DFT results

Compound; Space group; Functional; Enthalpy of formation [eV per atom]
Al2Ba2Pd; R-3m; DFT-r2SCAN; -0.49
hilgardite-type B5BrEu2O9; -; DFT-r2SCAN; -2.79